DFT results

AM05 gives tetragonal La$_{2}$Ni$_{3}$ZnSb$_{4}$ (P$\bar{4}$m2) (-1% [110] uniaxial strain) (remark: doubtful: the average over energy may be far from the value at the Fermi level itself, and can even change the other way) a DOS within ~0.2 eV of E$_{F}$ of 0.396 states/eV per atom. r²SCAN predicts that tetragonal Ca$_{2}$Rh$_{4}$AuSb$_{3}$ (P$\bar{4}$m2) has a calcium 3d density of states at the Fermi energy per eV per calcium atom of 0.34, a rhodium 4d density of states at the Fermi energy per eV per rhodium atom of 0.63, a gold 5d density of states at the Fermi energy per eV per gold atom of 0.19, an antimony 5s density of states at the Fermi energy per eV per antimony atom of 0.043 and an antimony 5p density of states at the Fermi energy per eV per antimony atom of 0.53. r²SCAN predicts that tetragonal YZr$_{2}$Rh$_{3}$ (P4/mmm) has a ρλ along the worst axis of 10.1 ×10⁻¹⁶ Ω m². r²SCAN predicts that TiB (Cmcm) has an ε″ (interband, 3 eV) of 16 and an ε″ (interband, 5 eV) of 9.4. r2SCAN+U and HSE06 gives cubic Co$_{3}$FeS$_{4}$ (P$\bar{4}$3m) a wavenumber ν̃ of the most intense IR line of 263 1/cm, an absolute infrared intensity of the most intense band of 521 km/mol, a total infrared absorption intensity of 1417 km/mol and an ω$_{LO}$,max of 373 1/cm. r²SCAN gives monoclinic Li$_{3}$Ca$_{2}$IrO$_{6}$ (C2/m) a magnitude of the Ir spin magnetic moment with spin-orbit coupling of 0.78 μ_B and a net spin magnetisation including spin-orbit coupling of 1.82 μB per formula unit. r2SCAN+rVV10 gives monoclinic FrKTe$_{5}$ (Cm) an electron m* at 24° relative to [101] of 0.093 m_0, an electron m* at 18° relative to [10$\bar{1}$] of 2.8 m_0 and an electron effective mass along b of 3.4 m_0. GGA-PBEsol gives tetragonal Zr$_{8}$LiPdAg$_{2}$ (I4/mmm) a lowest Γ-point phonon frequency excluding acoustic modes (imaginary reported as negative) of 54.77 1/cm. r²SCAN gives monoclinic Sr$_{3}$Ca$_{2}$Ga$_{2}$ (C2/m) a cell volume per atom of 37.2 A^3/atom. r2SCAN with HSE06 band edges gives a ScCo/aluminum phosphide (001) Schottky junction (remark: this method failed its lab check) an electron barrier height of 0.39 eV and a hole barrier height of 1.87 eV. r²SCAN predicts that monoclinic HfZr$_{4}$N (C2/c) has a hafnium electric field gradient (V$_{zz}$) of 9.98 ×10²¹ V/m², an EFG asymmetry parameter η at the Hf site of 0.06, a magnitude of C$_{Q}$(Hf) of 813 MHz, a Hf NQR frequency ν$_{NQR}$ (highest line) of 174 MHz, a nitrogen electric field gradient (V$_{zz}$) of -0.37 ×10²¹ V/m² and an EFG asymmetry parameter η at the N site of 0.57. r2SCAN+rVV10 gives monoclinic C$_{5}$H$_{5}$ClCuN$_{3}$O$_{2}$ (P2$_{1}$/c) an occupation n_3d per Cu atom of 9.8, a mean energy of the filled copper 3d states measured from the valence band edge of -1.05 eV, an occupation n_2p per C atom of 2.4, a mean energy of the filled carbon 2p states measured from the valence band edge of -6.58 eV, an occupation n_2p per O atom of 4.3 and a mean energy of the filled oxygen 2p states measured from the valence band edge of -5.12 eV. r²SCAN gives hexagonal Sr$_{2}$Ca$_{3}$Ga$_{5}$Si$_{5}$ (P$\bar{6}$m2) a 450 nm reflectance of 42 %, a 550 nm reflectance of 43 %, a 633 nm reflectance of 36 % and a 650 nm reflectance of 35 %. HSE predicts that tetragonal Sc$_{3}$Co$_{2}$Ga (P4/mmm) (-2.4% [001] uniaxial strain) has a calculated band gap of 0.00 eV. HSE predicts that trigonal KPt(PO$_{4}$)$_{2}$ (P$\bar{3}$) has a calculated band gap of 0.09 eV. r2SCAN+rVV10 with HSE06 band edges gives As on Se's site in SrLaAsSe (R3m) (in the growth that favours it most) a formation energy with the Fermi level at midgap of -0.05 eV. r²SCAN gives tetragonal Pd$_{2}$AgZn (P4/mmm) a d$_{NN}$(Pd–Zn) of 2.59 Å and a d$_{NN}$(Pd–Ag) of 2.83 Å. r2SCAN+U gives trigonal LiCeSnBr$_{6}$ (P$\bar{3}$1c) a magnetisation μ$_{0M}$ of 0.040 T. LDA gives hexagonal FeCoSi (P6$_{3}$/mmc) a magnetization M of 0.59 μB per atom. r2SCAN+rVV10 predicts that C7H5BrO2 (C2/c) has an average electron effective mass of 14.00 m_0. r2SCAN+rVV10 predicts that monoclinic Ni$_{2}$MnTe$_{6}$ (C2/m) has an electronic density of states N(E$_{F}$) with SO coupling of 0.48 per eV per atom. HSE gives tetragonal TaNbSi$_{2}$P$_{2}$ (P4mm) a DOS within ~0.4 eV of E$_{F}$ of 0.182 states/eV per atom. HSE predicts that Sn at the In position (Sn$_{In}$) (site 2 of 3) in monoclinic LaCu$_{6}$In$_{6}$ (C2/m) (1 in every 12 substituted) has an energy of substitution of 0.21 eV. r²SCAN predicts that hexagonal YPdCu$_{4}$ (P$\bar{6}$m2) has an avg. Bader vol. (Y) of 15.3 Å3, an avg. Bader vol. (Pd) of 18.4 Å3 and an avg. Bader vol. (Cu) of 14.3 Å3. r²SCAN predicts that orthorhombic Y$_{3}$Mg$_{5}$ (Cmmm) has a modulus of rigidity (G) of 27.2 GPa, a modulus of elasticity of 67.3 GPa, a Poisson's ratio ν of 0.24, a crystallographic density D$_{x}$ of 3.04 g/cc, an inverse volume compressibility of 42.5 GPa and a universal anisotropy of 2.2. r²SCAN gives tetragonal Pd$_{7}$Al$_{2}$Sn (I4/mmm) a 450 nm reflectance of 56 %, a 550 nm reflectance of 58 %, a 633 nm reflectance of 59 % and a 650 nm reflectance of 61 %. r²SCAN predicts that tetragonal Ca$_{2}$Ni$_{3}$PtP$_{4}$ (P$\bar{4}$m2) has a real part of the dielectric constant at a wavelength of 633 nm of -6.3 and an imaginary part of the dielectric function at 633 nm of 14. r2SCAN with HSE06 band edges gives Al at the Mg position (Al$_{Mg}$) in forsterite (Mg$_{2}$SiO$_{4}$) (4c site at fractional coordinates (0.22, 0.25, 0.49), growth optimized for forming this defect) a formation energy at the VBM for charge state +1 of -3.60 eV, a formation energy at the VBM for charge state 0 of 2.97 eV and a formation energy at the VBM for charge state -1 of 9.81 eV. r²SCAN predicts that triclinic SrGe$_{2}$O$_{5}$ (P$\bar{1}$) has a K$_{0}$ of 122 GPa. r2SCAN with HSE06 band edges predicts that interstitial N in GaAl3N4 (Pmn21) (in the growth that favours it most) (remark: further charges may be stable) has a formation energy at the VBM for charge state -3 of 18.84 eV. r²SCAN gives kappa-Al$_{2}$O$_{3}$ (110) (terminated by AlO (out of Al$_{5}$O$_{8}$) over Al$_{4}$O$_{7}$ (out of Al$_{5}$O$_{8}$) and Al$_{6}$O$_{8}$, from the bulk band edges) a valence band maximum below the vacuum level of 7.26 eV. HISS gives CsInCl2 (C2/c) a calculated band gap of 3.41 eV.